DFT results

Crystal & Space group & Theory & Result \\
\hline
Co2Pd2Fe & #107 & EAM (force field) & cell volume (10 atoms) 127.6 Å³ \\
BaSbO3 & #225 & DFT-r2SCAN & cell volume (40 atoms) 612.4 Å³ \\
A-site-ordered perovskite SrCu3Sn4O12 & - & vdW-DF2 & cell volume 501.8 Å³; number of atoms in the cell 40; volume per atom 12.54 Å³ \\
HgInGaSe4 & I-4 & r2SCAN+rVV10 & conventional cell volume 383.2 Å³; number of formula units Z 2; volume per atom 27.37 Å³ \\
Ga3AlO6 & #8 & DFT-PBEsol & cell volume V (20 atoms) 204.5 Å³; volume per atom 10.22 Å³ \\
Mg2AsH & P21/m & DFT-r2SCAN & cell volume (Z = 2) 169.0 Å³ \\
fcc Pt & - & revPBE & volume of the unit cell 63.01 Å³; number of atoms in the cell 4; volume per atom 15.75 Å³ \\
L12 TaIr3 & Pm-3m & DFT-PBEsol & unit cell volume 58.65 Å³; number of formula units Z 1 \\